Computed values

Task: estimate the HSE result for triclinic C6H17NO2P2 [P-1].
Answer: calculated bandgap energy 6.2 eV

Q: What does r²SCAN give for rhombohedral Y3Au4 [R-3] (remark: metallic, and in good metals electrons carry most of the heat)?
A: The Pugh's ratio B/G is 3.04, the longitudinal sound velocity vL is 3.51 km s⁻¹, the shear-wave speed cs is 1.68 km s⁻¹, the average elastic wave velocity vm is 1.89 km s⁻¹, the T_Debye is 200 K and the minimum lattice thermal conductivity κ_min is 0.48 W/m·K.

Q: What does r2SCAN with HSE06 band edges give for Al substituting for Zn in orthorhombic ZnSe2O5 [Pbcn]?
A: The charge-state transition level (+/0) referenced to the VBM is 2.76 eV and the charge-state transition level (+/0) under the CBM is 1.65 eV.

Q: What does HSE give for N on O's site in Ba2MgGe2O7 [P-421m] (site 2c at 0 0.5 0.84)?
A: The charge-state transition level (+/0) referenced to the VBM is 0.73 eV, the charge-state transition level (+/0) under the CBM is 4.79 eV, the charge-state transition level (0/-) referenced to the VBM is 2.43 eV and the charge-state transition level (0/-) under the CBM is 3.08 eV.

Task: estimate the r2SCAN with HSE06 band edges result for Tm substituting for Zn in tetragonal ZnGa2GeN4 [I-42m] (in equilibrium with the phases into which the crystal would decompose).
Answer: energy of formation for net charge +1 with the electron chemical potential at the VBM -0.26 eV and energy of formation for net charge 0 with the electron chemical potential at the VBM 2.70 eV

Q: What does GGA-PBEsol give for the (10-10) facet of hexagonal MgRh2 [P63/mmc] (4.4 Å film)?
A: The vacuum work function is 4.2 eV.

Task: estimate the r²SCAN result for RaGeTeO6 [P-6c2].
Answer: ΔE_hull 0.0 meV/atom, cohesive energy (E_coh) 4.67 eV/atom, crystallographic density Dx 6.33 g/cm^3 and DFT+SOC formation energy -1.919 eV/atom

Q: What does PET-OMat-S (machine-learned potential) give for hexagonal ScAu5 [P-62m]?
A: The incompressibility is 120 GPa.

Task: estimate the HSE06+D3 result for monoclinic C2H4N2Se2 [P21/c] (on the lattice of C2H4N2S2).
Answer: average nearest-neighbor distance ⟨dNN⟩ 1.206 angstrom and mean first-shell distance at the Se site 1.796 angstrom

Q: What does r²SCAN give for rhombohedral Zr2Ti3Rh [R-3m]?
A: The spectral width of the hyperbolic regime is 0.00 eV and the mean imaginary dielectric constant ε₂ due to interband transitions at wavelengths of 800 to 2500 nm is 48.

Q: What does DD-r2SCANH+SOC give for orthorhombic MgZn3TeS2Se [Amm2]?
A: The calculated bandgap energy is 2.1 eV.

Q: What does r²SCAN give for monoclinic Li2MnUSe4 [P2/m]?
A: The b-axis hole mass mh,b is 0.64 m_0 and the effective mass of holes in the [101] direction is 9.9 m_0.

Task: estimate the r2SCAN+rVV10 shifted to the HSE06 gap result for rhombohedral Na2BaSrBr6 [R3].
Answer: photon energy hν at the 1 per micron onset of direct absorption 5.72 eV, calculated E_onset − Eg 0.08 eV, photon energy hν at the 10 per micron onset of direct absorption 6.45 eV, direct optical absorption coefficient α at λ = 589 nm 0.00 per μm and maximum theoretical PV efficiency for a 0.5-micrometer-thick absorber (direct absorption only) 0.0 %

Q: What does r2SCAN+rVV10 give for monoclinic Li2HPO3·H2O [P21/c]?
A: The ΔE_hull is 18 meV/atom, the cohesive energy (E_coh) is 4.34 eV/atom and the crystallographic density Dx is 2.00 g/cm^3.

Task: estimate the r2SCAN + spin-orbit coupling result for electron carriers in tellurobismuthite (Bi2Te3) (remark: The undoped crystal's own electrons and holes change the coefficient by 10 μV/K or more up to 10¹⁹ per cm³ at 300 K, up to 10¹⁹ at 600 K and up to 10²⁰ at 900 K, and the second set's often at heavier doping and lower temperature too. Those values, of which some even have their sign reversed, hang on the gap, and on giving electrons and holes the same relaxation time. r2SCAN usually makes a gap too narrow. HSE06 gives these bands a gap of 0.09 eV).
Answer: S (600 K, doping 1e+19 cm⁻³) -40 μV/K and S (600 K, doping 1e+20 cm⁻³) -96 μV/K

Task: estimate the r2SCAN+U result for NiSc2GeO6 [R3].
Answer: ΔE_hull 67 meV/atom and crystallographic density Dx 4.99 g/cm^3